Calculated properties

Crystal & Space group & Functional & Result \\
\hline
Sc2NbN3 & Pnma & DFT-r2SCAN & d$_{NN}$(Nb–N) 2.20 Å; d$_{NN}$(Sc–N) 2.22 Å \\
Sc$_2$Pt$_3$CuSi$_4$ & P$\bar{4}$m2, tetragonal & DFT-r2SCAN & d$_{NN}$(Pt–Si) 2.35 Å; d$_{NN}$(Cu–Si) 2.42 Å; d$_{NN}$(Sc–Si) 2.92 Å \\
Na$_2$CuAsS$_4$ & I$\bar{4}$, tetragonal & DFT-r2SCAN & d$_{NN}$(As–S) 2.20 Å; d$_{NN}$(Cu–S) 2.28 Å; d$_{NN}$(Na–S) 2.74 Å \\
V2RuRh3 & P2/m & DFT-r2SCAN & d$_{NN}$(V–Rh) 2.61 Å; d$_{NN}$(V–Ru) 2.62 Å \\
C$_{26}$H$_{22}$N$_4$O$_4$ & P$\bar{1}$, triclinic & r²SCAN+rVV10 & d$_{NN}$(H–O) 1.02 Å; d$_{NN}$(C–H) 1.08 Å; d$_{NN}$(C–O) 1.22 Å; d$_{NN}$(C–N) 1.29 Å; nearest-neighbour spacing d(C–C) 1.38 Å \\
AgC$_6$F$_5$ & Cmcm, orthorhombic & r²SCAN+rVV10 & d$_{NN}$(C–F) 1.33 Å; nearest-neighbour spacing d(C–C) 1.38 Å; d$_{NN}$(Ag–C) 2.19 Å \\
SrAl2Si2O8 & C2/c & DFT-r2SCAN & d$_{NN}$(Si–O) 1.61 Å; d$_{NN}$(Al–O) 1.73 Å; d$_{NN}$(Sr–O) 2.45 Å \\
Zr2MoFe3 & R-3m & DFT-r2SCAN & nearest-neighbour spacing d(Fe–Fe) 2.55 Å; d$_{NN}$(Mo–Fe) 2.56 Å; d$_{NN}$(Zr–Fe) 2.99 Å \\
IrCu4Zn5 & P4/mmm & DFT-r2SCAN & d$_{NN}$(Cu–Zn) 2.53 Å; d$_{NN}$(Ir–Zn) 2.59 Å \\
La$_3$Te$_5$ & P6$_3$/mcm, hexagonal & r²SCAN+rVV10 & nearest-neighbour spacing d(Te–Te) 3.21 Å; d$_{NN}$(La–Te) 3.23 Å \\
Rb2Nd2HfS6 & C2/m & r²SCAN+rVV10 & d$_{NN}$(Hf–S) 2.57 Å; d$_{NN}$(Nd–S) 2.83 Å; d$_{NN}$(Rb–S) 3.29 Å \\
Sr$_2$Ni$_4$Ga$_3$Si & P$\bar{4}$m2, tetragonal & DFT-r2SCAN & d$_{NN}$(Ni–Ga) 2.40 Å; d$_{NN}$(Ni–Si) 2.40 Å; d$_{NN}$(Sr–Ni) 3.20 Å \\
Mg$_3$PdBi & P2$_1$/m, monoclinic & DFT-r2SCAN & d$_{NN}$(Mg–Pd) 2.65 Å; d$_{NN}$(Mg–Bi) 2.92 Å \\
Ba4SnBi4 & P42/nmc & r²SCAN+rVV10 & d$_{NN}$(Sn–Bi) 2.92 Å; d$_{NN}$(Ba–Sn) 3.51 Å \\
Ce$_8$TiS$_{17}$ & C2/m, monoclinic & DFT-r2SCAN & d$_{NN}$(Ti–S) 2.37 Å; d$_{NN}$(Ce–S) 2.77 Å \\
Zr$_2$Rh$_6$B & Fm$\bar{3}$m, cubic & DFT-r2SCAN & d$_{NN}$(Rh–B) 2.06 Å; d$_{NN}$(Zr–Rh) 2.83 Å \\
Cu$_2$ZnTe$_3$ & Cc, monoclinic & r²SCAN+rVV10 & d$_{NN}$(Cu–Te) 2.52 Å; d$_{NN}$(Zn–Te) 2.61 Å \\
GeP & P$\bar{3}$m1, trigonal & r²SCAN+rVV10 & nearest-neighbour spacing d(P–P) 2.18 Å; d$_{NN}$(Ge–P) 2.44 Å \\
Sc3CoNi & Pmmn & DFT-r2SCAN & d$_{NN}$(Co–Ni) 2.31 Å; d$_{NN}$(Sc–Ni) 2.61 Å \\
Li$_2$MgZrTe$_4$ & P2/m, monoclinic & r²SCAN+rVV10 & d$_{NN}$(Zr–Te) 2.91 Å; d$_{NN}$(Mg–Te) 2.93 Å; d$_{NN}$(Li–Te) 2.94 Å \\
C16H12FIO2S & P-1 & r²SCAN+rVV10 & d$_{NN}$(C–H) 1.08 Å; d$_{NN}$(C–F) 1.35 Å; d$_{NN}$(C–O) 1.36 Å; nearest-neighbour spacing d(C–C) 1.37 Å; d$_{NN}$(O–S) 1.49 Å; d$_{NN}$(C–I) 2.11 Å \\
Na$_4$U$_3$MoN$_8$ & R$\bar{3}$m, rhombohedral & DFT-r2SCAN & d$_{NN}$(U–N) 2.21 Å; d$_{NN}$(Mo–N) 2.26 Å; d$_{NN}$(Na–N) 2.61 Å \\
CdInPuBr$_6$ & P$\bar{3}$1c, trigonal & r²SCAN+rVV10 & d$_{NN}$(Cd–Br) 2.78 Å; d$_{NN}$(Pu–Br) 2.88 Å; d$_{NN}$(In–Br) 3.22 Å \\
SnTe2S6 & C2/m & r²SCAN+rVV10 & d$_{NN}$(Sn–S) 2.51 Å; d$_{NN}$(Te–S) 2.56 Å \\
BaSiF & R$\bar{3}$m, rhombohedral & DFT-r2SCAN & nearest-neighbour spacing d(Si–Si) 2.54 Å; d$_{NN}$(Ba–F) 2.62 Å \\
AgSn$_2$BrCl$_4$ & C2/m, monoclinic & r²SCAN+rVV10 & d$_{NN}$(Ag–Cl) 2.74 Å; d$_{NN}$(Sn–Cl) 2.80 Å; d$_{NN}$(Sn–Br) 3.12 Å \\
Sr$_3$Au$_4$ & R$\bar{3}$, rhombohedral & DFT-r2SCAN & nearest-neighbour spacing d(Au–Au) 3.05 Å; d$_{NN}$(Sr–Au) 3.07 Å \\
GeB$_2$O$_5$ & P1, triclinic & r²SCAN+rVV10 & d$_{NN}$(B–O) 1.37 Å; d$_{NN}$(Ge–O) 1.74 Å \\
CrFe14Ga & Cmmm & DFT-r2SCAN & nearest-neighbour spacing d(Fe–Fe) 2.45 Å; d$_{NN}$(Cr–Fe) 2.49 Å; d$_{NN}$(Fe–Ga) 2.49 Å \\
Fe$_{14}$ZnGa & Cmmm, orthorhombic & DFT-r2SCAN & nearest-neighbour spacing d(Fe–Fe) 2.45 Å; d$_{NN}$(Fe–Ga) 2.49 Å; d$_{NN}$(Fe–Zn) 2.49 Å \\
YbHg & Pm$\bar{3}$m, cubic & DFT-r2SCAN & d$_{NN}$(Yb–Hg) 3.20 Å \\
YbIrSn & P$\bar{6}$2m, hexagonal & DFT-r2SCAN & d$_{NN}$(Ir–Sn) 2.75 Å; d$_{NN}$(Yb–Ir) 2.98 Å \\